{"formula": "CoPtCu2", "sg": "#119", "xc": "MACE-MPA-0 (machine-learned potential)", "volume of the conventional unit cell (Z = 2) [Å³]": 101.9}